NaCa3MgAlIr2O12 [I41/a] / r²SCAN / net magnetization μ₀M with unconstrained spin directions: 0.04 T